Calculated properties

formula, space group, case, method, result
IrP0.75As2.25, Im-3, random mixed crystal, DFT (r2SCAN), mixing energy 22.0 meV per atom; ΔH_mix/[x(1 − x)] 0.156 eV per shared site; ρ 8.61 g/cm³; relative volume deviation from Vegard's law 0.1 %
Ru0.267Ni0.733Al, Pm-3m, random mixed crystal, DFT (r2SCAN), mixing energy -19.1 meV per atom; ΔH_mix/[x(1 − x)] -0.195 eV per shared site; ρ 6.61 g/cm³; relative volume deviation from Vegard's law 0.4 %
V2.25Mo0.75Ge, Pm-3n, random mixed crystal, DFT (r2SCAN), mixing energy -45.1 meV per atom; ΔH_mix/[x(1 − x)] -0.321 eV per shared site; net spin magnetic moment per atom 0.00 μB per atom; ρ 7.86 g/cm³; relative volume deviation from Vegard's law 0.0 %
GdCr0.25V0.75O3, Pnma, random mixed crystal, r2SCAN+U, mixing energy 1.4 meV per atom; ΔH_mix/[x(1 − x)] 0.038 eV per shared site; net spin magnetic moment per atom 0.95 μB per atom; ρ 7.44 g/cm³; relative volume deviation from Vegard's law 0.0 %
V0.267Hg0.733Se, F-43m, random mixed crystal, r2SCAN+rVV10, mixing energy 8.7 meV per atom; ΔH_mix/[x(1 − x)] 0.089 eV per shared site; net spin magnetic moment per atom 0.38 μB per atom; ρ 7.18 g/cm³; relative volume deviation from Vegard's law 0.7 %
Sr1.8Ba0.2CuO3, Immm, random mixed crystal, DFT (r2SCAN), mixing energy 7.4 meV per atom; ΔH_mix/[x(1 − x)] 0.245 eV per shared site; net spin magnetic moment per atom 0.00 μB per atom; ρ 5.57 g/cm³; relative volume deviation from Vegard's law 0.1 %
CdSi0.35Sn0.65As2, I-42d, random mixed crystal, r2SCAN+rVV10, mixing energy 8.7 meV per atom; ΔH_mix/[x(1 − x)] 0.152 eV per shared site; ρ 5.49 g/cm³; relative volume deviation from Vegard's law -0.1 %
ZnSnAs1.25Sb0.75, I-42d, random mixed crystal, r2SCAN+rVV10, mixing energy 18.2 meV per atom; ΔH_mix/[x(1 − x)] 0.156 eV per shared site; ρ 5.64 g/cm³; relative volume deviation from Vegard's law 0.0 %
LiNb0.25Ta0.75O3, R3c, random alloy, DFT (r2SCAN), mixing energy 0.8 meV per atom; ΔH_mix/[x(1 − x)] 0.023 eV per shared site; ρ 6.75 g/cm³; relative volume deviation from Vegard's law 0.0 %